Calculated properties

compound; symmetry; functional; remark; result
tetragonal ordered RbMg0.5Zn0.5F3; No. 123; PET-MAD-S 1.6+D3(BJ) (machine-learned potential); -; "unit cell volume 134.2 Å³; number of atoms in the cell 10; volume per atom 13.42 Å³"
BiSeI; Pnma; rVV10; -; unit cell volume (Z = 4) 411.1 Å³
rhombohedral C3H12AlN; No. 160; rVV10; doubtful: two programs disagree under rVV10; unit-cell volume (hexagonal axes, Z = 3) 469.2 Å³
ThCr2Si2-type Co2NpSi2; -; DFT-PBE; -; unit cell volume (10 atoms) 145.8 Å³
tetragonal tantalum nickel phosphide Ta4NiP; No. 97; DFT-r2SCAN; -; "conventional cell volume 184.8 Å³; number of atoms in the cell 12; volume per atom 15.40 Å³"
orthorhombic zirconium molybdenum silicide Zr2MoSi6; No. 21; DFT-r2SCAN; -; "unit cell volume 277.2 Å³; number of formula units Z 2"
rock-salt RbBr; Fm-3m; PET-OMAD-S (machine-learned potential); -; unit cell volume (Z = 4) 320.7 Å³
triclinic manganese iron tantalum oxide Mn3Fe3Ta2O12; No. 1; DFT-r2SCAN; -; "cell volume (Z = 1) 220.6 Å³; volume per atom 11.03 Å³"
monoclinic vanadium oxide V6O13; No. 12; HSE06+D3; -; "unit cell volume 424.1 Å³; number of formula units Z 2"
rhombohedral Be2PH; No. 166; r2SCAN+rVV10; -; unit cell volume (hexagonal axes, 12 atoms) 144.2 Å³
LaGeSi; P63/mmc; PET-OMAD-S (machine-learned potential); -; "cell volume 132.0 Å³; number of formula units Z 2"
orthorhombic Mo5W3 intermetallic; No. 65; PET-MAD-S 1.6 (machine-learned potential); -; "volume of the unit cell 254.1 Å³; number of formula units Z 2"